HfSe (P-6m2) was studied in Meep, on r²SCAN+rVV10, where its ER of the wire-grid polarizer (WGP) at 365 nm equals 27.8 dB and its WGP transmission T (λ = 365 nm) equals 65 %.
Within Meep, on r²SCAN, Al₂CuRe (I-4m2) is found to have an ER of the wire-grid polarizer (WGP) at 365 nm of 42.1 dB and a WGP transmission T (λ = 365 nm) of 62 %.
BiO₆Sr₃ (R-3) was studied in Meep, on r²SCAN, where its ER of the wire-grid polarizer (WGP) at 365 nm equals 3.7 dB and its WGP transmission T (λ = 365 nm) equals 84 %.
Within Meep, on PBEsol, BHf₅Ir₃ (P6₃/mcm) (gap: HSE06, wavelength: 365, period: 100, width: 30, height: 150) is found to have an ER of the wire-grid polarizer (WGP) at 365 nm of 32.7 dB and a WGP transmission T (λ = 365 nm) of 65 %.